{"formula": "BaMnIrO6", "sg": "P-31c", "xc": "r2SCAN+U", "magnetic moment [μB per formula unit]": 0.00}
{"formula": "CsCuTe", "sg": "Cmcm, #63", "xc": "r2SCAN meta-GGA", "magnetic moment [μB per formula unit]": 0.00}
{"formula": "ThCo2As2", "sg": "P4/nmm, #129", "xc": "DFT-LDA", "remark": "other calculations of this phase find no net moment", "magnetic moment [μB per formula unit]": 0.59}
{"formula": "CdLa2VO6", "sg": "R-3, #148", "xc": "PBEsol+SOC", "remark": "another spin order may be lower", "magnetic moment [μB per formula unit]": 1.00}